Calculated properties

compound	space group	case	functional	isomeric shift of Sb referred to InSb [mm/s]	quadrupole coupling eQV_zz at the Sb site [mm/s]	principal EFG component V_zz at the Sb site [×10²¹ V/m²]	Sb quadrupolar asymmetry parameter η_Q
Na3SrEu2BiSb2	Amm2, no. 38	Sb-121 Moessbauer spectrometry	r²SCAN+rVV10	1.49	-0.35	0.80	0.03
MgNi9Sb2	P4/mmm, no. 123	Sb-121 Moessbauer spectrometry	r2SCAN meta-GGA	2.85	-0.93	2.13	0.00
Ag2MgSbSe4	I-4, no. 82	Sb-121 Moessbauer spectrometry	r²SCAN+rVV10	-4.64	0.49	-1.12	0.00
Pd4BiSb	C2/m	121Sb Mössbauer spectrum	r2SCAN meta-GGA	0.10	3.20	-7.29	0.01